First-principles data

At the DFT-HSE06 level, gadolinium ytterbium silver sulfide (GdYbAgS3) in C2/m, no. 12 shows a computed band gap of 0.76 eV.